DFT results

GaAgGe2O6 (C2/c, no. 15) by DFT (r2SCAN) -> Ge 4s electron count per atom (filled states) 0.5, occupied Ge 4s band centre relative to the VBM -8.93 eV, Ge 4p electron count per atom (filled states) 1.0, occupied Ge 4p band centre relative to the VBM -5.54 eV, O 2p electron count per atom (filled states) 5.0, occupied O 2p band centre relative to the VBM -3.81 eV